Simulation summary

r2SCAN+rVV10 predicts that triclinic C₁₄H₂₈MnN₂O₁₂S₂ (space group P-1) has a formation energy from the elements of -0.6 eV atom⁻¹. DFT-LDA predicts that tetragonal Cs1 Se1 Tl1 (space group P4/nmm) has a formation energy from the elements of -0.7 eV atom⁻¹. r²SCAN predicts that tetragonal Co2 Ge2 Ho1 (space group I4/mmm) has a formation energy from the elements of -0.6 eV atom⁻¹. r²SCAN predicts that NiPd2Zn4 (space group I4/mmm) has a formation energy from the elements of -0.4 eV atom⁻¹. r2SCAN+D3(BJ) gives rhombohedral B1 In3 P4 (space group R3m) (remark: doubtful: it includes the strain energy of another functional's geometry) a formation energy from the elements of -0.1 eV atom⁻¹. SevenNet-0 (machine-learned potential) predicts that tetragonal Ga2 Y1 Zn1 (space group P4/mmm) has a formation energy from the elements of -0.5 eV atom⁻¹. r2SCAN+rVV10 predicts that monoclinic Au3 Ba6 Br2 I1 (space group C2/m) has a formation energy from the elements of -1.3 eV atom⁻¹. PET-OMat-S (machine-learned potential) gives rhombohedral K2 P2 Rb2 Zn1 (space group R-3m) a formation energy from the elements of -0.4 eV atom⁻¹. r2SCAN+U gives rhombohedral Bi2 Fe1 Na1 O6 (space group R3) a formation energy from the elements of -1.4 eV atom⁻¹. r²SCAN gives Mg2Au4ZnGe (space group R-3m) a formation energy from the elements of -0.3 eV atom⁻¹. r²SCAN gives orthorhombic Hf1 Nb1 Ni1 Si3 (space group Amm2) a formation energy from the elements of -0.5 eV atom⁻¹. GGA-PBEsol gives cubic O8 Si1 Sn6 (space group F-43m) a formation energy from the elements of -1.6 eV atom⁻¹. r2SCAN+rVV10 gives RbKAgI3 (space group P21/m) a formation energy from the elements of -1.2 eV atom⁻¹. PET-OMat-S (machine-learned potential) predicts that cubic Co1 H6 Rb3 (space group Fm-3m) has a formation energy from the elements of -0.2 eV atom⁻¹. r2SCAN+rVV10 gives monoclinic K1 Rb1 S2 Se1 Si1 (space group C2/m) a formation energy from the elements of -1.3 eV atom⁻¹. rev-vdW-DF2 predicts that monoclinic Ag1 Ba2 Cu1 O3 (space group Cm) has a formation energy from the elements of -1.8 eV atom⁻¹.